Formula	Space group	Method	Spin moment of La [μB]
La5Ge3	No. 193	LAK	0.12